DFT results

crystal & symmetry & theory & remark & result \\
\hline
ZnMnSeS & R3m & r2SCAN meta-GGA & - & magnetic moment 0.00 μB per formula unit \\
LiTcNiSi & F-43m & r2SCAN meta-GGA & the magnetic order is undecided & total magnetic moment 0.35 μB per formula unit \\
GaNbCl7 & Immm & r²SCAN+D4 & - & total spin moment 0.00 μB/formula unit \\
Nb2WO6(SeO4)2 & C2 & HSE06+D3 & - & magnetic moment 0.00 μB per formula unit \\
ScTi6Ru7 & R-3 & r2SCAN meta-GGA & - & magnetic moment per formula unit 0.00 μB \\
In3Na2TiO6 & C2/m & r2SCAN meta-GGA & another spin order may be lower & total magnetic moment 1.00 μB per formula unit \\
SnCl3 & R-3 & r2SCAN meta-GGA & - & magnetic moment 0.00 μB/formula unit \\
Ba8Bi3AsSe2 & P21/m & r2SCAN meta-GGA & - & magnetic moment per formula unit 0.00 μB \\
Ra4Ba4PbGe3 & Pm & r²SCAN+rVV10 & - & magnetic moment 0.00 μB/formula unit \\
ScRu3Be2Al6 & P6/mmm & r2SCAN meta-GGA & - & magnetic moment per formula unit 0.00 μB \\
K2LiMn(CO3)(PO4) & P21/m & r²SCAN+U & - & magnetic moment 0.00 μB/formula unit \\
Co2CuAl3 & C2/m & r2SCAN meta-GGA & another spin order may be lower & magnetic moment 1.61 μB per formula unit \\
BaZn2O3 & Immm & r2SCAN meta-GGA & - & magnetic moment 0.00 μB/formula unit \\
Na5Ni9O16 & P2/m & r²SCAN+U & - & total spin moment per formula unit 5.00 μB \\
La4AsTe3 & Cmmm & r²SCAN+rVV10 & - & net moment 0.00 μB/formula unit \\
Mn2Ti2CSi2 & I4/mmm & HSE06 hybrid DFT & another spin order may be lower & total magnetic moment 7.52 μB/formula unit \\